Computed values

## PrRh2Si2 (space group I4/mmm)
GGA-PBE results
density: 7.71 g/cm³
energy above competing phases: -77 meV/atom
states at Fermi level: 0.55 per eV per atom